DFT results

Li8ICl7 (space group Fm-3m); DFT (r2SCAN); excess enthalpy over a mechanical mixture of Fm-3m LiCl and Fm-3m LiI 38.51 meV/atom
Li4I3Cl (space group Pm-3m); rev-vdW-DF2 (remark: doubtful: it includes the strain energy of another functional's geometry); excess enthalpy over a mechanical mixture of Fm-3m LiCl and Fm-3m LiI 56.40 meV/atom